DFT results

r2SCAN gives Pa3Ni2 in R-3 a cell volume (hexagonal axes) of 887.4 Å³ and a number of atoms in the cell of 45. PBEsol gives YVN2 in R-3m a volume of the conventional unit cell (hexagonal axes, Z = 3) of 130.5 Å³. r²SCAN+SOC gives Y2ZnAl in Amm2 a unit cell volume of 193.4 Å³, a number of formula units Z of 2 and a volume per atom of 24.18 Å³. PBEsol predicts that Rb2ScRuO6 in Fm-3m has a unit cell volume of 515.5 Å³, a number of formula units Z of 4 and a volume per atom of 12.89 Å³. LDA predicts that Sr3CuZn2Si3 in Cmcm has a cell volume (Z = 4) of 791.3 Å³. PBEsol gives ordered Ta0.25Nb0.75S2 in Immm a unit-cell volume of 474.4 Å³ and a number of atoms in the cell of 24. r²SCAN+U+rVV10 gives NiZrSnO6 in P312 a unit cell volume of 99.00 Å³, a number of atoms in the cell of 9 and a volume per atom of 11.00 Å³. r2SCAN predicts that Nb6CN2 in P-31m has a volume of the unit cell of 122.9 Å³ and a number of atoms in the cell of 9. r2SCAN predicts that RhAsSe in P213 has a volume of the conventional unit cell (Z = 4) of 212.7 Å³. r²SCAN+rVV10 predicts that BaGe2Te5 in R32 has a cell volume (hexagonal axes) of 3572 Å³ and a number of formula units Z of 12. MACE-MPA-0 (machine-learned potential) gives Rh2RuAl4 in R3m a volume of the unit cell (hexagonal axes) of 309.2 Å³ and a number of atoms in the cell of 21. PET-MAD-S 1.6+D3(BJ) (machine-learned potential) gives LiCuInAlTe4 in I-4 a cell volume (16 atoms) of 468.3 Å³. AM05 predicts that Ta3Mo5 in Amm2 has a cell volume V (16 atoms) of 256.5 Å³. r²SCAN+D4 predicts that PtAu3H2 in Cmcm has a volume of the conventional unit cell of 313.7 Å³, a number of atoms in the cell of 24 and a volume per atom of 13.07 Å³. PET-OMat-S (machine-learned potential) predicts that 2-MnP4 has a cell volume V of 145.3 Å³, a number of atoms in the cell of 10 and a volume per atom of 14.53 Å³. r2SCAN predicts that GaSn7 in P-43m has a volume of the conventional unit cell of 268.9 Å³, a number of atoms in the cell of 8 and a volume per atom of 33.61 Å³. HSE06 predicts that U2Nb in P6/mmm has a unit-cell volume of 56.17 Å³ and a number of atoms in the cell of 3. r²SCAN+rVV10 gives LiSnP in P63mc a volume of the conventional unit cell (6 atoms) of 132.4 Å³. r²SCAN+rVV10 predicts that WV3SeTe7 in Pm has a conventional cell volume (Z = 1) of 290.4 Å³ and a volume per atom of 24.20 Å³. WC gives CrIr2Ge in Fm-3m a cell volume of 223.1 Å³ and a number of formula units Z of 4. r2SCAN gives ScPd2Sn2 in Pmmn a unit cell volume of 202.8 Å³ and a number of atoms in the cell of 10. r2SCAN predicts that Ni3Ga2S2 in R-3m has a cell volume (hexagonal axes, 21 atoms) of 296.9 Å³. HSE06 gives ilmenite KSbO3 a volume of the unit cell (hexagonal axes) of 463.5 Å³, a number of atoms in the cell of 30 and a volume per atom of 15.45 Å³. r²SCAN+U predicts that CrMo31O48 in R3 has a unit cell volume (hexagonal axes, 240 atoms) of 2870 Å³. PET-MAD-S 1.6 (machine-learned potential) gives Ag2ZnIn in Fmmm a volume of the conventional unit cell (16 atoms) of 286.1 Å³ and a volume per atom of 17.88 Å³. r2SCAN gives YMnNi in Pnma a unit cell volume of 218.5 Å³ and a number of atoms in the cell of 12. r2SCAN predicts that Ca5Cu4AuN5 in P42/m has a unit cell volume of 468.0 Å³, a number of formula units Z of 2 and a volume per atom of 15.60 Å³. PET-OMAD-S+D3(BJ) (machine-learned potential) gives gamma-CuI in F-43m a cell volume V of 203.0 Å³ and a number of atoms in the cell of 8. r2SCAN predicts that LaGaWO6 in P21/c has a unit cell volume of 508.3 Å³ and a number of atoms in the cell of 36. SevenNet-l3i5 (machine-learned potential) gives TlNbO4 in P2/c a volume of the unit cell of 160.1 Å³ and a number of atoms in the cell of 12. r2SCAN predicts that Ce2CN2O2 in P-3m1 has a unit-cell volume of 112.2 Å³, a number of atoms in the cell of 7 and a volume per atom of 16.02 Å³. r2SCAN gives Cu2InGaS4 in I-4 a conventional cell volume of 318.0 Å³ and a number of formula units Z of 2.